Simulation summary

We ran GGA-PBEsol on InB3N4 (Cm) and found that its cell volume V is 137.4 Å³ and its number of atoms in the cell is 16.
We ran HSE on Zn8Sn3GeO16 (No. 8) and found that its unit cell volume (56 atoms) is 640.7 Å³ and its volume per atom is 11.44 Å³.
We ran GGA-PBE on niobium carbide (No. 194) and found that its unit cell volume (4 atoms) is 44.94 Å³ and its volume per atom is 11.24 Å³.
We ran GGA-PBEsol on Ga2AlAs2Sb (No. 31) and found that its conventional cell volume (12 atoms) is 297.4 Å³.
We ran optPBE-vdW on Fr2K2OCl2 (No. 139) and found that its conventional cell volume is 486.3 Å³, its number of atoms in the cell is 14 and its volume per atom is 34.73 Å³.
When Sr2TiPbO6 (No. 123) is calculated with GGA-PBE, the cell volume V (Z = 1) is 141.8 Å³.
We ran GGA-PBEsol on ScZrRu2 (No. 225) and found that its volume of the conventional unit cell (16 atoms) is 261.4 Å³ and its volume per atom is 16.34 Å³.
When Hf2NbZr3GeSi2 (No. 38) is calculated with PET-MAD-S 1.6 (machine-learned potential), the volume of the conventional unit cell is 343.8 Å³ and the number of atoms in the cell is 18.
When Sr2LaN2 (No. 164) is calculated with optB86b-vdW, the unit-cell volume is 122.0 Å³, the number of atoms in the cell is 5 and the volume per atom is 24.40 Å³.
We ran GGA-PBEsol on RuCo2Si6 (No. 164) and found that its cell volume V (Z = 1) is 119.0 Å³ and its volume per atom is 13.23 Å³.
When InGa2AlSb4 (No. 6) is calculated with PET-OMAD-S (machine-learned potential), the unit-cell volume is 240.7 Å³ and the number of atoms in the cell is 8.
When Bi2MnGaO6 (No. 8) is calculated with r2SCAN+rVV10, the unit cell volume (Z = 2) is 256.2 Å³ and the volume per atom is 12.81 Å³.